Crystal & Symmetry & Functional & Conventional cell volume [Å³] & Number of formula units Z \\
\hline
monoclinic CsAuCd$_{2}$P$_{2}$ & C2/m & r²SCAN+rVV10 & 651.8 & 4 \\